1. cubic intermetallic MoCoNi$_2$ (No. 216): EAM (force field) volume of the unit cell (Z = 4) 200.4 Å³, volume per atom 12.53 Å³
2. monoclinic Ba$_2$Ca$_2$SiGeSe$_8$ (No. 6): r²SCAN unit cell volume 402.4 Å³, number of formula units Z 1, volume per atom 28.74 Å³
3. orthorhombic samarium cobalt germanide (SmCoGe) (No. 62): r²SCAN unit-cell volume (Z = 4) 222.2 Å³, volume per atom 18.52 Å³
4. rhombohedral NaZn$_4$AsP$_2$ (No. 166): r²SCAN unit cell volume (hexagonal axes, 24 atoms) 457.9 Å³
5. cubic magnesium tin oxide (Mg$_3$SnO) (No. 221): PBEsol unit cell volume (5 atoms) 81.87 Å³
6. monoclinic zirconium tantalum telluride (Zr$_2$TaTe$_6$) (No. 12): r²SCAN+D3(BJ) conventional cell volume (Z = 2) 528.4 Å³
7. tetragonal intermetallic TiCo$_3$Al$_2$ (No. 123): MACE-MPA-0 (machine-learned potential) volume of the conventional unit cell 73.01 Å³, number of formula units Z 1
8. half-Heusler LiInSn (No. 216): PBEsol unit cell volume (Z = 4) 298.2 Å³, volume per atom 24.85 Å³
9. 1T'-TaTe2 (C2/m): vdW-DF-cx unit cell volume 462.1 Å³, number of formula units Z 6
10. orthorhombic cadmium beryllium telluride (CdBe$_4$Te$_5$) (No. 31): r²SCAN unit cell volume 495.6 Å³, number of atoms in the cell 20
11. rhombohedral barium iron oxide (BaFeO$_3$) (No. 160): r²SCAN cell volume (hexagonal axes) 780.6 Å³, number of atoms in the cell 60
12. Y5PdS4 (C2/m): r²SCAN conventional cell volume (20 atoms) 436.8 Å³, volume per atom 21.84 Å³
13. tetragonal intermetallic TaMn$_2$ (No. 139): MS-B86bl conventional cell volume (6 atoms) 78.53 Å³
14. hexagonal titanium niobium carbide (TiNbC$_2$) (No. 186): PET-OMat-S (machine-learned potential) unit cell volume (8 atoms) 103.1 Å³, volume per atom 12.88 Å³
15. HfFeGe (P-62m): r²SCAN unit cell volume 133.9 Å³, number of atoms in the cell 9, volume per atom 14.88 Å³
16. BaTi(AsO4)2 (C2/m): r²SCAN volume of the conventional unit cell 355.4 Å³, number of formula units Z 2, volume per atom 14.81 Å³